First-principles data

With DFT-r2SCAN, we obtain for cubic Ba₂FeO₆Sc (space group Fm3̄m) a magnetic moment per atom of 0.30 μ_B/atom.
With DFT-r2SCAN, we obtain for trigonal AlBe₂Ge₂N₅ (space group P3̄m1) an enthalpy of formation of -0.69 eV atom⁻¹.